Calculated properties

LaAsTe in Pnma by r2SCAN+D4 → modulus of rigidity (G) 38 GPa, elastic modulus 95 GPa
Mg<sub>4</sub>ZrAg<sub>5</sub> in P4/mmm by SevenNet-0 (machine-learned potential) → B<sub>0</sub> 67 GPa
Ag<sub>12</sub>Ga<sub>3</sub>Sn in P4/mmm by DFT-r2SCAN → ω<sub>p</sub> 7.20 eV, rms band velocity at the Fermi level 10.8 ×10⁵ m/s, interconnect figure of merit ρλ 10.7 ×10⁻¹⁶ Ω m², lowest Drude plasma frequency 6.97 eV, Drude plasma energy (maximum over directions) 7.31 eV, ρ<sub>0λ</sub> along the best axis 10.4 ×10⁻¹⁶ Ω m²
SnPO3F in P21/c, interstitial Sn by DFT-HSE06 → ε(2+/4+) − E<sub>v</sub> 0.64 eV, E<sub>c</sub> − ε(2+/4+) 3.82 eV, ε(0/2+) − E<sub>v</sub> 2.28 eV, E<sub>c</sub> − ε(0/2+) 2.18 eV, ε(-/0) − E<sub>v</sub> 3.09 eV, E<sub>c</sub> − ε(-/0) 1.36 eV
La<sub>5</sub>Ni<sub>2</sub> in C2/c by DFT-r2SCAN → calculated bandgap 0.00 eV
Li<sub>4</sub>NiCuN<sub>2</sub> in P-3m1 by DFT-r2SCAN → largest site-resolved magnetic moment 0.68 μB, magnetization 0.14 T, Fermi-level spin polarization magnitude 92 %, FM stabilisation energy against the most favourable competing order 5 meV per magnetic atom
pyrochlore Bi<sub>2</sub>Ru<sub>2</sub>O<sub>7</sub> by DFT-r2SCAN → E<sub>f</sub> -1.23 eV/atom
Ti8ON7 in Fm-3m by DFT-r2SCAN → B<sub>0</sub> 284 GPa